Task: estimate the r2SCAN+rVV10 shifted to the HSE06 gap result for RbCeTe<sub>4</sub> in P4/nbm.
Answer: theoretical onset above band gap 0.24 eV, onset of direct absorption at 10 per μm 2.09 eV, direct absorption at 589 nm 11 per μm and efficiency of an ideal solar cell 0.5 μm thick by direct absorption 24.1 %

Task: estimate the r2SCAN+rVV10 shifted to the HSE06 gap result for Cm2Cl3 in C2/m.
Answer: theoretical onset above band gap 0.05 eV, onset of direct absorption at 10 per μm 1.58 eV, direct absorption at 589 nm 26 per μm and efficiency of an ideal solar cell 0.5 μm thick by direct absorption 31.3 %

Q: What does r2SCAN+U shifted to the HSE06 gap give for CaV<sub>2</sub>(PO<sub>4</sub>)<sub>3</sub> in C2?
A: The theoretical onset above band gap is 0.02 eV, the onset of direct absorption at 10 per μm is 1.76 eV, the direct absorption at 589 nm is 0.17 per μm and the efficiency of an ideal solar cell 0.5 μm thick by direct absorption is 19.8 %.

Task: estimate the r2SCAN shifted to the HSE06 gap result for LiAg<sub>2</sub>PSe<sub>4</sub> in I-4.
Answer: theoretical onset above band gap 0.30 eV, onset of direct absorption at 10 per μm 2.58 eV, direct absorption at 589 nm 0.00 per μm and efficiency of an ideal solar cell 0.5 μm thick by direct absorption 15.8 %